Computed values

Q: What does r2SCAN+rVV10 give for C24H20BrNO3 in P1, No. 1?
A: The electric field gradient Vzz at N is -8.89 ×10²¹ V/m², the nitrogen electric field gradient (EFG) asymmetry parameter is 0.17, the absolute value of eQV_zz/h at the nitrogen nucleus is 4.39 MHz, the highest N NQR frequency is 3.48 MHz, the electric field gradient Vzz at Br is 72.9 ×10²¹ V/m² and the bromine electric field gradient (EFG) asymmetry parameter is 0.11.

Q: What does r2SCAN+U give for MoLa3O7 in P2_12_12_1, No. 19 (T = 300 K)?
A: The lattice contribution to the thermal conductivity parallel to a is 1.6 W/m-K, the κph ∥ b is 2.4 W/m-K and the lattice thermal conductivity along [001] is 1.8 W/m-K.

Task: estimate the DFT-r2SCAN result for MnNiAs6 in C2/m (remark: metallic, and in good metals electrons carry most of the heat).
Answer: B/G ratio 0.98, compressional wave velocity 4.70 km s⁻¹, S-wave velocity VS 3.09 km s⁻¹, average sound velocity 3.38 km s⁻¹, θD 380 K and κph,min 0.86 W/m-K

Task: estimate the r2SCAN+rVV10 result for PbHCl3 in P-1.
Answer: distance to the convex hull 68 meV/atom, cohesive energy of the solid 2.94 eV/atom, calculated density 4.03 g cm⁻³ and formation enthalpy with spin-orbit coupling -1.004 eV/atom

Task: estimate the r2SCAN+U result for AcCrOsO6 in P312.
Answer: avg. Bader vol. (Cr) 7.5 Å³, avg. Bader vol. (Ac) 22.5 Å³, avg. Bader vol. (Os) 10.2 Å³ and avg. Bader vol. (O) 13.9 Å³

Q: What does r2SCAN + spin-orbit coupling give for hole carriers in Na3BiO(OH)4·2H2O in P-1, No. 2 (remark: The holes are so heavy that they may hop rather than move in bands, which the calculation assumes)?
A: The highest power factor normalised by the relaxation time at 300 K is 6.9 ×10¹⁰ W/(m K² s), the highest power factor normalised by the relaxation time at 600 K is 9.4 ×10¹⁰ W/(m K² s) and the highest power factor normalised by the relaxation time at 900 K is 9.7 ×10¹⁰ W/(m K² s).

Task: estimate the DFT-r2SCAN result for BaRuOF4 in Pbcm.
Answer: B/G ratio 2.18, compressional wave velocity 4.22 km s⁻¹, S-wave velocity VS 2.25 km s⁻¹, average sound velocity 2.51 km s⁻¹, θD 310 K and κph,min 0.83 W/m-K

Task: estimate the r2SCAN+rVV10 result for a Pd3Sn(100) (Pm-3m)/MgF2(100) (P4_2/mnm) junction (remark: this method failed a lab check: work of separation).
Answer: work of separation (WoS) 0.44 J/m²

Task: estimate the DFT-r2SCAN result for LaCuZn11 in C2/m.
Answer: intraband plasma frequency 5.25 eV, rms band velocity at the Fermi level 8.34 ×10⁵ m/s, ρλ 15.9 ×10⁻¹⁶ Ω m², ħω_p,min 4.43 eV, largest principal value of ωp 6.41 eV and ρλ product along the best axis 11.6 ×10⁻¹⁶ Ω m²

Task: estimate the r2SCAN+rVV10 result for Pb2CsF5 in I4/mmm, No. 139.
Answer: depth of the monolayer conduction band minimum below the vacuum level 1.30 eV, monolayer thickness t (top to bottom atomic plane) 4.59 Å, relaxation strain of the exfoliated layer -0.4 %, interlayer spacing in the crystal 6.73 Å and closest interlayer contact distance 2.95 Å

Q: What does DFT-r2SCAN give for RhNi2Nb in Pmmn, No. 59?
A: The electric field gradient Vzz at Nb is 2.97 ×10²¹ V/m², the niobium electric field gradient (EFG) asymmetry parameter is 0.05, the absolute value of eQV_zz/h at the niobium nucleus is 23.0 MHz, the highest Nb NQR frequency is 3.83 MHz, the electric field gradient Vzz at Ni is -0.54 ×10²¹ V/m² and the nickel electric field gradient (EFG) asymmetry parameter is 0.35.

Q: What does r2SCAN+rVV10 with HSE06 band edges give for barium-site potassium (KBa) in B1 barium sulphide (remark: further charges may be stable)?
A: The number of unpaired electrons per defect of charge 0 is 1 and the number of unpaired electrons per defect of charge -1 is 0.00.

Q: What does MACE-MPA-0 (machine-learned potential) give for GaNaI4 in I-4, No. 82?
A: The minimum optical phonon frequency ω_min at the Γ point (imaginary modes negative) is 22.64 cm⁻¹.

Q: What does DSH give for a neutral N vacancy (site 4 of 7) in InGa2Al4N7 in R3m (42-atom cell)?
A: The computed largest Eg near the Fermi energy is 1.357 eV, the computed energy gap between occupied and unoccupied states is 0.815 eV, the total spin magnetic moment of the cell is 1 Bohr magnetons and the maximum atom-resolved spin moment is 0.081 Bohr magnetons.

Q: What does DFT-r2SCAN give for the (013) surface of SrPd2Sn2 in P21/m?
A: The work function Φ is 3.88 eV.

Task: estimate the DFT-r2SCAN result for Pt2DySi in Pnma, No. 62.
Answer: mean interband ε″ (800–2500 nm) 25